Computed values

- cubic TiTc(100)/rhombohedral KPrTe2(10-14) interface: r2SCAN+rVV10 (remark: this method failed a lab check: work of separation) interfacial work of separation 1.66 J/m^2
- MnPd2Au6 [C2/m]: r2SCAN E_form -0.20 eV atom⁻¹
- Cs2NaFeF6 [Fm-3m]: r2SCAN+U bulk modulus B 42 GPa
- MgZn2Se3 [Cc]: r2SCAN largest linear electro-optic coefficient 2.23 pm/V, (n³r)_max 29.5 pm/V, maximum n³r/ε with ε along the applied field 3.46 pm/V
- Mn2SiO4 [Fddd]: r2SCAN E_form -2.40 eV atom⁻¹ [measured: Mn2SiO4 (Pnma): formation enthalpy = -1730.5 kJ/mol (298 K)]
- W2SnS6 [P3m1], (0001) in-plane biaxial strain of -2%: rev-vdW-DF2 electronic DOS in a window of about ±0.2 eV centered on the Fermi energy 0.159 states/eV per atom, ΔE vs. the undeformed cell 11.69 meV per atom, avg. in-plane stress (+ = tension) -4.535 GPa
- YAuSn [P63mc]: HSE06 + spin-orbit coupling intrinsic σ/τ along the a axis at 300 K 61 ×10¹⁸ per Ω m s, intrinsic σ/τ along the a axis at 600 K 63 ×10¹⁸ per Ω m s, intrinsic σ/τ along the a axis at 900 K 67 ×10¹⁸ per Ω m s, intrinsic electrical conductivity in the c direction divided by the relaxation time at 300 K 22 ×10¹⁸ per Ω m s, intrinsic electrical conductivity in the c direction divided by the relaxation time at 600 K 23 ×10¹⁸ per Ω m s, intrinsic electrical conductivity in the c direction divided by the relaxation time at 900 K 26 ×10¹⁸ per Ω m s
- RhPdZnSn [I-4m2]: r2SCAN mean atomic volume 15.4 A^3/atom